{"formula": "MoRh₂Zn", "sg": "No. 123", "xc": "r2SCAN", "resistivity at 300 K (a) [μΩ cm]": 12, "resistivity at 300 K (c) [μΩ cm]": 12}
{"formula": "DyIr3B2", "sg": "P6/mmm", "case": "holes", "xc": "r²SCAN+SOC", "remark": "The undoped crystal's own electrons and holes change the coefficient by 10 μV/K or more up to 10²¹ per cm³ at 300 K, up to 10²¹ at 600 K and up to 10²¹ at 900 K, and the second set's often at heavier doping and lower temperature too. Those values, of which some even have their sign reversed, hang on the overlap, and on giving electrons and holes the same relaxation time. r2SCAN can close a real gap. In the DFT code and without spin-orbit coupling, HSE06 gives these bands no gap", "Seebeck coefficient at 600 K (doping 1e+18 per cm³) [μV/K]": -21, "Seebeck coefficient at 600 K (doping 1e+19 per cm³) [μV/K]": -21, "Seebeck coefficient at 600 K (doping 1e+20 per cm³) [μV/K]": -21, "Seebeck coefficient at 600 K (doping 1e+21 per cm³) [μV/K]": -20}
{"formula": "Ca5LaIn4", "sg": "P4/mmm", "xc": "r2SCAN", "nearest neighbours (Ca–In) [Å]": 3.29, "nearest neighbours (La–La) [Å]": 3.77}
{"formula": "V₆GaSb", "sg": "No. 200", "xc": "HSE06", "formation energy [eV/atom]": -0.28}
{"formula": "CaBi₂O₆", "sg": "No. 162", "xc": "G0W0 from r²SCAN (with r²SCAN's spin-orbit coupling added)", "calculated least direct gap by G0W0 with spin-orbit coupling [eV]": 3.12, "calculated excess of the least direct gap over the band gap by G0W0 with spin-orbit coupling [eV]": 0.21}
{"formula": "Nb₃PdO₈", "sg": "No. 8", "xc": "r2SCAN", "volume [Å³/atom]": 15.2}
{"formula": "W2SeS3", "sg": "Pm", "xc": "r²SCAN+rVV10", "percent change of axes for 1 percent of volume (a)": 0.09, "percent change of axes for 1 percent of volume (b)": 0.09, "percent change of axes for 1 percent of volume (c)": 0.65}
{"formula": "LiNCO", "sg": "No. 160", "xc": "G0W0+BSE", "binding energy of the lowest direct exciton [eV]": 2.514, "energy of the lowest bright exciton [eV]": 6.421, "refractive index at 589 nm with excitons": 1.605}
{"formula": "CsNaInBi", "sg": "No. 160", "xc": "r2SCAN", "formation energy [eV/atom]": -0.37}
{"formula": "L21 NdCu₂In", "xc": "r2SCAN", "electrons per atom (filled shells, In 5p)": 2.5, "band centre from the Fermi level (filled shells, In 5p) [eV]": -2.23}
{"formula": "ScZn₄Al", "sg": "No. 12", "xc": "r2SCAN", "electrons per atom (filled shells, Sc 3d)": 2.5, "band centre from the Fermi level (filled shells, Sc 3d) [eV]": -1.92, "electrons per atom (filled shells, Zn 3d)": 10, "band centre from the Fermi level (filled shells, Zn 3d) [eV]": -7.73, "electrons per atom (filled shells, Al 3p)": 3.2, "band centre from the Fermi level (filled shells, Al 3p) [eV]": -3.57}
{"formula": "AuGa", "sg": "No. 11", "xc": "PBEsol", "density of states within about 0.2 eV of the Fermi level [states/eV per atom]": 0.271}